First-principles data

## Cs3PbHg2Cl9 (space group P-3m1, trigonal)
r2SCAN+rVV10 results
electron density-of-states effective mass: 0.25 m_e
effective density of states for electrons at T = 300 K: 3.1e+18 cm⁻³
energy offset of the second conduction band from the first: 3.04 eV
hole effective mass mh*: 0.49 m_e
valence band DOS mass: 0.78 m_e
effective density of states in the valence band at 300 K: 1.7e+19 cm⁻³

## CsYP2Se5S2 (space group C2, monoclinic)
r2SCAN+rVV10 results
electron density-of-states effective mass: 0.59 m_e
effective density of states for electrons at T = 300 K: 1.2e+19 cm⁻³
energy offset of the second conduction band from the first: 0.72 eV
hole effective mass mh*: 1.6 m_e
valence band DOS mass: 1.6 m_e
effective density of states in the valence band at 300 K: 5.3e+19 cm⁻³

## CsI2Br (cesium diiodobromide) (space group Pnma, orthorhombic)
r2SCAN+rVV10 results
electron density-of-states effective mass: 3.3 m_e
effective density of states for electrons at T = 300 K: 1.5e+20 cm⁻³
energy offset of the second conduction band from the first: 0.00 eV
hole effective mass mh*: 4.8 m_e
valence band DOS mass: 9.7 m_e
effective density of states in the valence band at 300 K: 7.6e+20 cm⁻³

## NaPtPS4 (space group I4/mcm)
r²SCAN results
electron density-of-states effective mass: 1.4 m_e
effective density of states for electrons at T = 300 K: 4.1e+19 cm⁻³
energy offset of the second conduction band from the first: 0.42 eV
hole effective mass mh*: 1.6 m_e
valence band DOS mass: 1.6 m_e
effective density of states in the valence band at 300 K: 5e+19 cm⁻³

## NaTl3Be2Cl8 (space group P-3m1, trigonal)
r2SCAN+rVV10 results
electron density-of-states effective mass: 1.5 m_e
effective density of states for electrons at T = 300 K: 4.6e+19 cm⁻³
energy offset of the second conduction band from the first: 0.41 eV
hole effective mass mh*: 1.5 m_e
valence band DOS mass: 3.9 m_e
effective density of states in the valence band at 300 K: 1.9e+20 cm⁻³

## RbNiCrF6 (space group P312, trigonal)
r2SCAN+U results
electron density-of-states effective mass: 12 m_e
effective density of states for electrons at T = 300 K: 1.1e+21 cm⁻³
energy of the next same-spin conduction band above the lowest conduction band: 0.01 eV
spin splitting between the conduction band edges: 0.90 eV
hole effective mass mh*: 32 m_e
valence band DOS mass: 17 m_e

## La2AuScTe5 (space group Cmc2_1, orthorhombic)
r2SCAN+rVV10 results
electron density-of-states effective mass: 0.57 m_e
effective density of states for electrons at T = 300 K: 1.1e+19 cm⁻³
energy offset of the second conduction band from the first: 0.29 eV
hole effective mass mh*: 0.29 m_e
valence band DOS mass: 0.39 m_e
effective density of states in the valence band at 300 K: 6.2e+18 cm⁻³

## SrNi2(PO4)2 (space group R-3)
r2SCAN+U results
electron density-of-states effective mass: 35 m_e
effective density of states for electrons at T = 300 K: 5.1e+21 cm⁻³
energy of the next same-spin conduction band above the lowest conduction band: 0.00 eV
hole effective mass mh*: 6.4 m_e
valence band DOS mass: 14 m_e
effective density of states in the valence band at 300 K: 1.3e+21 cm⁻³

## ZnPdPt2O6 (space group Cmmm, orthorhombic)
r²SCAN results
electron density-of-states effective mass: 4.2 m_e
effective density of states for electrons at T = 300 K: 2.2e+20 cm⁻³
energy offset of the second conduction band from the first: 0.27 eV
hole effective mass mh*: 1.4 m_e
valence band DOS mass: 3.4 m_e
effective density of states in the valence band at 300 K: 1.6e+20 cm⁻³

## Pt(NH3)4Cl2 (space group I4/mmm, tetragonal)
r2SCAN+rVV10 results
electron density-of-states effective mass: 0.60 m_e
effective density of states for electrons at T = 300 K: 1.2e+19 cm⁻³
energy offset of the second conduction band from the first: 0.18 eV
hole effective mass mh*: 4.7 m_e
valence band DOS mass: 12 m_e
effective density of states in the valence band at 300 K: 9.8e+20 cm⁻³

## BiSnTaO6 (space group P-31c, trigonal)
r²SCAN results
electron density-of-states effective mass: 0.50 m_e
effective density of states for electrons at T = 300 K: 8.9e+18 cm⁻³
energy offset of the second conduction band from the first: 0.50 eV
hole effective mass mh*: 0.61 m_e
valence band DOS mass: 0.59 m_e
effective density of states in the valence band at 300 K: 1.1e+19 cm⁻³

## RbPuGeS3 (space group P2_1/m, monoclinic)
r2SCAN+rVV10 results
electron density-of-states effective mass: 1.6 m_e
effective density of states for electrons at T = 300 K: 5.2e+19 cm⁻³
energy of the next same-spin conduction band above the lowest conduction band: 0.20 eV
spin splitting between the conduction band edges: 0.04 eV
hole effective mass mh*: 14 m_e
valence band DOS mass: 9.2 m_e

## C16H10F10KNO (space group P-1, triclinic)
r2SCAN+rVV10 results
electron density-of-states effective mass: 0.91 m_e
effective density of states for electrons at T = 300 K: 2.2e+19 cm⁻³
energy offset of the second conduction band from the first: 0.55 eV
valence band DOS mass: 17 m_e
effective density of states in the valence band at 300 K: 1.7e+21 cm⁻³
energy separation between the two highest valence bands: 0.02 eV

## C17H14ClN3O4 (space group C2/c)
r2SCAN+rVV10 results
electron density-of-states effective mass: 5.7 m_e
effective density of states for electrons at T = 300 K: 3.4e+20 cm⁻³
energy offset of the second conduction band from the first: 0.00 eV
hole effective mass mh*: 10 m_e
valence band DOS mass: 9.1 m_e
effective density of states in the valence band at 300 K: 6.9e+20 cm⁻³

## K3PaSe8 (space group I-42m, tetragonal)
r2SCAN+rVV10 results
electron density-of-states effective mass: 15 m_e
effective density of states for electrons at T = 300 K: 1.4e+21 cm⁻³
energy offset of the second conduction band from the first: 0.00 eV
hole effective mass mh*: 1.1 m_e
valence band DOS mass: 1.8 m_e
effective density of states in the valence band at 300 K: 6.1e+19 cm⁻³

## IrGeP (space group Pmn2_1, orthorhombic)
r²SCAN results
electron density-of-states effective mass: 1.7 m_e
effective density of states for electrons at T = 300 K: 5.8e+19 cm⁻³
energy offset of the second conduction band from the first: 0.50 eV
hole effective mass mh*: 0.21 m_e
valence band DOS mass: 0.41 m_e
effective density of states in the valence band at 300 K: 6.5e+18 cm⁻³